DFT results

Sc2Zn2Ga (C2/m) by r2SCAN -> Sc 3d partial density of states at the Fermi level per eV per Sc atom 1.37, Zn 3d partial density of states at the Fermi level per eV per Zn atom 0.019, Ga 4s partial density of states at the Fermi level per eV per Ga atom 0.013, Ga 4p partial density of states at the Fermi level per eV per Ga atom 0.29